Simulation summary

SrAuBi (space group P63/mmc)
functional: MACE-MPA-0+D3(BJ) (machine-learned potential)
formation energy: -0.7 eV per atom